Zr2GeAsTe2 [P-4m2] by r2SCAN+D4 -> unit cell volume (Z = 1) 144.1 Å³